## SrIrIn$_{4}$ in Pmma, pair of In_Ir and Ir_In antisite defects, charge: 0
r2SCAN meta-GGA results
energy to exchange two nearby atoms: 2.23 eV

## Ba$_{3}$ZnON$_{2}$ in P4/mmm
r2SCAN + SOC results
remark: The undoped crystal's own electrons and holes change the coefficient by 10 μV/K or more up to 10¹⁸ per cm³ at 600 K and up to 10¹⁹ at 900 K, and the second set's often at heavier doping and lower temperature too. Those values, of which some even have their sign reversed, hang on the gap, and on giving electrons and holes the same relaxation time. r2SCAN usually makes a gap too narrow. HSE06 gives these bands a gap of 1.21 eV
undoped Seebeck coefficient with scattering by density of states (300 K): -408 μV/K
undoped Seebeck coefficient with scattering by density of states (600 K): -386 μV/K
undoped Seebeck coefficient with scattering by density of states (900 K): -323 μV/K

## BaSrMo2O8 in Pm, -1.6% biaxial strain in the (100) plane
PET-OMAD-S (machine-learned potential) results
lowest optical phonon at the zone centre (negative if imaginary): 41.58 cm⁻¹

## Sc$_{4}$PtZnGa$_{2}$ in R$\bar{3}$m
r2SCAN meta-GGA results
volume: 18.4 Å³ per atom

## C4H10Sb in P-1
r2SCAN+rVV10 results
electron mass (along a): 0.076 m_e
electron mass (at 8° from [011]): 2.6 m_e

## Zn$_{3}$In$_{2}$Se$_{6}$ in R3, Co-for-Zn substitution (Co$_{Zn}$)
r2SCAN+rVV10 with HSE06 band edges results
transition level above valence band (+1/0): 0.03 eV
transition level below conduction band (+1/0): 1.86 eV

## hafnium tin telluride HfSnTe4 in No. 36, neutral V_Sn defect, 36-atom cell
HSE06+D3(BJ) results
computed widest gap near the Fermi level: 0.615 eV
computed gap between filled and empty levels: 0.000 eV

## PtPdAuBi in F$\bar{4}$3m, neutral Pd vacancy defect (v$_{Pd}$), 32-atom host supercell
GGA-PBEsol results
remark: doubtful
density of states within about 0.4 eV of the Fermi level: 0.406 states/eV per atom

## Ca$_{3}$Gd$_{4}$O$_{9}$ in R3
r2SCAN meta-GGA results
rms displacement at 298 K (Ca, c): 0.110 Å
rms displacement at 298 K (Ca, perpendicular to c): 0.093 Å
rms displacement at 298 K (Gd, c): 0.074 Å
rms displacement at 298 K (Gd, perpendicular to c): 0.075 Å
rms displacement at 298 K (O, c): 0.128 Å
rms displacement at 298 K (O, perpendicular to c): 0.104 Å

## LiLu2Te3 in C2/m
r2SCAN+rVV10 results
density: 7.59 g/cm³
energy above competing phases: 9 meV/atom
cohesive energy: 4.44 eV/atom
states at Fermi level: 0.36 per eV per atom

## Be$_{4}$HgTe$_{5}$ in I$\bar{4}$m2
GGA-PBEsol results
elastic constant C13: 41.37 GPa
elastic constant C33: 90.15 GPa
elastic constant C44: 39.14 GPa
median energy of the optical transitions: 4.721 eV
Poisson's ratio (Hill average): 0.262
longitudinal speed of sound in a polycrystal: 4.057 km/s

## NaBeBO$_{3}$ in P$\bar{1}$
r2SCAN meta-GGA results
energy above hull: 31 meV/atom
cohesive energy: 5.86 eV/atom
density: 2.58 g/cm³

## Ca$_{2}$SnGeN$_{4}$ in Pmn2$_{1}$
r2SCAN meta-GGA results
distance to the next valence band: 0.00 eV

## Ca2Rh3As in R-3m
GGA-PBEsol results
resistivity times mean free path, ρλ (in the basal plane): 17.61 10⁻¹⁶ Ω m²
resistivity times mean free path, ρλ (along c): 12.86 10⁻¹⁶ Ω m²
Poisson's ratio (Hill average): 0.321
longitudinal speed of sound in a polycrystal: 5.182 km/s
transverse speed of sound in a polycrystal: 2.661 km/s
elastic Debye temperature: 344.1 K

## Sr$_{2}$PtGa in R3m
r2SCAN+rVV10 results
elastic constant (C11): 59.1 GPa
elastic constant (C12): 39.5 GPa
elastic constant (C13): 14.0 GPa
elastic constant (C33): 26.2 GPa
elastic constant (C44): 4.6 GPa
elastic constant (C14): 2.0 GPa

## Ga$_{0.5}$In$_{0.5}$P/GaAs interface, (001) orientation, at the in-plane lattice constant of GaAs
HSE06 + SOC results
electron barrier from the first layer into the second: -0.175 eV
hole barrier from the first layer into the second: -0.460 eV
computed first layer's gap: 1.940 eV
computed second layer's gap: 1.304 eV
expt.: the interface of GaAs with Ga0.5In0.5P: conduction band offset 0.03 eV (in size); the interface of GaAs with In0.5Ga0.5P: valence band offset 0.29 eV (GaAs's edge is the higher)

## TiSe$_{3}$ (titanium triselenide) in P2$_{1}$/m
r2SCAN+rVV10 results
exfoliation energy: 22.0 meV/Å²
exfoliation energy: 52 meV/atom
layer ionisation energy: 5.08 eV
layer electron affinity: 4.83 eV
layer thickness between outermost nuclei: 5.96 Å

## normal spinel magnesium aluminate, Al vacancy defect (v$_{Al}$), growth conditions giving the lowest defect formation energy
r2SCAN with HSE06 band edges results
formation energy with Fermi level at valence band top (charge +3): 5.23 eV
formation energy with Fermi level at valence band top (charge -2): 10.25 eV
formation energy with Fermi level at valence band top (charge -3): 13.92 eV

## GdIr$_{2}$ in Fd$\bar{3}$m
r2SCAN meta-GGA results
field gradient Vzz (Gd): 0.00 ×10²¹ V/m²

## AlF$_{3}$(10$\bar{1}$1)/Er$_{2}$O$_{2}$Se(0001) heterojunction
r2SCAN+rVV10 with HSE06 band edges results
remark: 4f levels left out
valence offset (film less substrate): -6.01 eV
conduction offset (film less substrate): 1.76 eV

## C9H9N3O5 in P21
r2SCAN+rVV10 shifted to the HSE06 gap results
refractive index at long wavelengths: 1.82
electronic permittivity: 3.31
refractive index at 589 nm: 1.89
birefringence at long wavelengths: 0.331
birefringence at 589 nm: 0.384
Abbe number: 13

## CdSiAs$_{2}$(110) covered by TiSi$_{2}$(001) [Cmcm]
r2SCAN+rVV10 results
remark: this method failed a lab check: work of separation
work of separation: 1.37 J/m²

## RbSr$_{2}$BiO$_{5}$ in Immm
r2SCAN meta-GGA results
computed band gap: 1.73 eV

## Si$_{5}$Sn in P3m1
optPBE-vdW results
volume: 22.9 Å³ per atom